First-principles data

formula	space group	functional	result
ZrTi₂O	Cmmm	LDA	volume of the conventional unit cell 112.2 Å³; number of atoms in the cell 8
RuIrO₄	Cmmm	PBEsol	volume of the conventional unit cell 125.0 Å³; number of atoms in the cell 12; volume per atom 10.42 Å³
C11b WSi₂	-	optB88-vdW	volume of the conventional unit cell (6 atoms) 83.32 Å³; volume per atom 13.89 Å³
Ag₃Ge₅P₆	I4̄3m	r²SCAN+rVV10	volume of the conventional unit cell (Z = 4) 1096 Å³
Ti₄GaC₂S	P6̄m2	r2SCAN	volume of the conventional unit cell (8 atoms) 104.5 Å³; volume per atom 13.06 Å³
chalcopyrite CdSnP₂	-	PBEsol+D3	volume of the conventional unit cell 390.5 Å³; number of atoms in the cell 16; volume per atom 24.40 Å³
BaCaSb₄O₁₂	P3̄1m	PBEsol	volume of the conventional unit cell 263.4 Å³; number of formula units Z 1
Al₂GeSiO₇	Cm	SevenNet-0+D3(BJ) (machine-learned potential)	volume of the conventional unit cell 232.6 Å³; number of formula units Z 2
La2RhIn	Cmcm	r2SCAN	volume of the conventional unit cell (16 atoms) 462.2 Å³
AlNbO₄	P2₁	SevenNet-l3i5 (machine-learned potential)	volume of the conventional unit cell 122.5 Å³; number of atoms in the cell 12; volume per atom 10.21 Å³
BaBiSnF₇	P2₁2₁2₁	r²SCAN+rVV10	volume of the conventional unit cell (40 atoms) 641.6 Å³
SrPb₃	Pm3̄m	optB88-vdW	volume of the conventional unit cell (Z = 1) 129.6 Å³
AgCuPdSn	Pm	SevenNet-0 (machine-learned potential)	volume of the conventional unit cell (8 atoms) 133.9 Å³
Ca₂FeClF₆	P4/mmm	r²SCAN+U	volume of the conventional unit cell (10 atoms) 195.3 Å³
VW₄	R3̄m	PBEsol	volume of the conventional unit cell (hexagonal axes) 227.0 Å³; number of atoms in the cell 15
Mo₂Si₃C₅	Imm2	PET-MAD-S 1.6 (machine-learned potential)	volume of the conventional unit cell (20 atoms) 226.9 Å³